First-principles data

formula  symmetry  functional  remark  total spin moment [μB per formula unit]
CaReB4  Pbam  r2SCAN  -  0.00
Ga₄GeSb₂Se  I4̄  r²SCAN+rVV10  -  0.00
CdPbBi2  R-3m  r²SCAN+rVV10  -  0.00
Hg₂MnAlO₅  Ima2  PBE+U  another spin order may be lower  4.00
Sr3ThAuAs3  Pm-3m  r2SCAN  -  0.00
Ba₄Ge₄H  Pmm2  r²SCAN+rVV10  -  0.00
NbGe2  P6222  r²SCAN+rVV10  -  0.00
NiIr₃  I4/mmm  r2SCAN  -  1.26
La₂MnGaO₆  C2/m  r²SCAN+U  the magnetic order is undecided  4.0
Sr₃Fe₂O₄I₂  I4/mmm  SCAN+rVV10  another spin order may be lower  7.73
Na₄PtIn  P6₃/mmc  r2SCAN  -  0.00
CuGa  P6₃/mmc  r²SCAN+rVV10  -  0.00
MoCl₄  Cmmm  LDA  -  0.00
Hf₃Ti₃CoTe₂  P6̄2m  r2SCAN  -  0.00
BaTa₄O₆  P4/mmm  r2SCAN  -  0.00
Fe₂PtNi₅  P4/mmm  PBE  another spin order may be lower  9.54